Computed values

We ran MACE-MPA-0 (machine-learned potential) on TaV3Pt8Ni4 (#23) and found that its cell volume V (Z = 2) is 452.6 Å³ and its volume per atom is 14.14 Å³.